{"formula": "CuCo2S4", "sg": "Fd-3m", "xc": "DFT-r2SCAN", "unit cell volume [Å³]": 837.8, "number of atoms in the cell": 56}
{"formula": "Ba4AsSeBr2", "sg": "P2/m", "xc": "r²SCAN+rVV10", "unit cell volume (Z = 1) [Å³]": 292.2}
{"formula": "CdHgZnTe3", "sg": "Imm2", "xc": "Stillinger-Weber (force field)", "unit cell volume [Å³]": 382.8, "number of atoms in the cell": 12}
{"formula": "CdSe", "sg": "Fm-3m", "xc": "PET-OMat-S (machine-learned potential)", "unit cell volume (Z = 4) [Å³]": 189.9, "volume per atom [Å³]": 23.74}